Computed values

Co3PdO6 (P2/m)
functional: r2SCAN meta-GGA
volume of the conventional unit cell (10 atoms): 97.00 Å³

AsCsTe2 (P4/mbm)
functional: r2SCAN meta-GGA
volume of the conventional unit cell (8 atoms): 313.6 Å³